We ran optB88-vdW on Ag2SnTe3 (Fdd2) (remark: doubtful: the k-points may have missed a band edge, or a crossing of bands) and found that its theoretical E$_{gap}$ (HOMO-LUMO) is 0.062 eV.